DFT results

## Al2GaAs3 [Cmc21]
GFN1-xTB (tight binding) results
unit cell volume (Z = 4): 537.8 Å³

## intermetallic TiMo4Ru [C2/m, monoclinic]
r²SCAN results
unit cell volume (Z = 2): 184.3 Å³

## W2CoB2 [Immm]
PBEsol results
unit cell volume: 101.0 Å³
number of atoms in the cell: 10

## scandium tungsten nitride (ScW2N5) [C2/c, monoclinic]
r²SCAN results
unit cell volume (Z = 4): 400.0 Å³